Computed values

AgUI6 (P-31m)
functional: r2SCAN+rVV10
electron effective mass mn* (density of states): 4.0 m0
CB effective density of states at room temperature: 2e+20 per cm³
spacing of the two lowest conduction bands in the spin channel of the CBM: 0.00 eV
hole effective mass: 2.0 m0
valence band DOS mass: 3.8 m0
effective density of states for holes at room temperature: 1.9e+20 per cm³

Sr2As2O7 (strontium pyroarsenate) (C2/m, #12)
functional: DFT (r2SCAN)
electron effective mass mn* (density of states): 0.51 m0
CB effective density of states at room temperature: 9.2e+18 per cm³
ΔE to next CB: 2.54 eV
hole effective mass: 3.8 m0
valence band DOS mass: 4.4 m0
effective density of states for holes at room temperature: 2.3e+20 per cm³

Ca3Mg5O24Si8 (P1, #1)
functional: DFT (r2SCAN)
electron effective mass mn* (density of states): 0.49 m0
CB effective density of states at room temperature: 8.5e+18 per cm³
ΔE to next CB: 1.05 eV
hole effective mass: 9.3 m0
valence band DOS mass: 8.1 m0
effective density of states for holes at room temperature: 5.8e+20 per cm³

C26H30N4S4 (P-1, #2)
functional: r2SCAN+rVV10
electron effective mass mn* (density of states): 6.9 m0
CB effective density of states at room temperature: 4.6e+20 per cm³
ΔE to next CB: 1.15 eV
hole effective mass: 1.9 m0
valence band DOS mass: 4.4 m0
effective density of states for holes at room temperature: 2.3e+20 per cm³

AgCl6TcTl (P-31c, #163)
functional: r2SCAN+rVV10
electron effective mass mn* (density of states): 6.5 m0
CB effective density of states at room temperature: 4.1e+20 per cm³
spacing of the two lowest conduction bands in the spin channel of the CBM: 0.00 eV
hole effective mass: 4.4 m0
valence band DOS mass: 4.6 m0
effective density of states for holes at room temperature: 2.5e+20 per cm³

FMoO4Tb (P21/c, #14)
functional: DFT (r2SCAN)
electron effective mass mn* (density of states): 6.0 m0
CB effective density of states at room temperature: 3.7e+20 per cm³
ΔE to next CB: 0.00 eV
hole effective mass: 3.7 m0
valence band DOS mass: 4.7 m0
effective density of states for holes at room temperature: 2.5e+20 per cm³

C16H10Fe4O12S4 (P-1, #2)
functional: r2SCAN+rVV10
electron effective mass mn* (density of states): 12 m0
CB effective density of states at room temperature: 9.9e+20 per cm³
ΔE to next CB: 0.22 eV
valence band DOS mass: 15 m0
effective density of states for holes at room temperature: 1.5e+21 per cm³
energy separation between the two highest valence bands: 0.19 eV

Te (R-3)
functional: r2SCAN+rVV10
electron effective mass mn* (density of states): 0.58 m0
CB effective density of states at room temperature: 1.1e+19 per cm³
ΔE to next CB: 0.21 eV
hole effective mass: 0.25 m0
valence band DOS mass: 1.9 m0
effective density of states for holes at room temperature: 6.6e+19 per cm³
experiment: Te (P3121): hole mass = 0.19 m_e (density-of-states)

BaF4Pd (Fddd, #70)
functional: DFT (r2SCAN)
electron effective mass mn* (density of states): 8.6 m0
CB effective density of states at room temperature: 6.3e+20 per cm³
ΔE to next CB: 0.00 eV
hole effective mass: 14 m0
valence band DOS mass: 18 m0
effective density of states for holes at room temperature: 1.9e+21 per cm³

CaCO3 (Pnma)
functional: DFT (r2SCAN)
electron effective mass mn* (density of states): 1.4 m0
CB effective density of states at room temperature: 4e+19 per cm³
ΔE to next CB: 0.43 eV
hole effective mass: 3.5 m0
valence band DOS mass: 5.0 m0
effective density of states for holes at room temperature: 2.8e+20 per cm³

BaLi3N3Re (R-3, #148)
functional: DFT (r2SCAN)
electron effective mass mn* (density of states): 2.8 m0
CB effective density of states at room temperature: 1.2e+20 per cm³
ΔE to next CB: 0.30 eV
hole effective mass: 1.3 m0
valence band DOS mass: 5.3 m0
effective density of states for holes at room temperature: 3.1e+20 per cm³

MgRb6S4 (P63mc, #186)
functional: r2SCAN+rVV10
electron effective mass mn* (density of states): 0.45 m0
CB effective density of states at room temperature: 7.6e+18 per cm³
ΔE to next CB: 1.13 eV
hole effective mass: 2.4 m0
valence band DOS mass: 2.2 m0
effective density of states for holes at room temperature: 8e+19 per cm³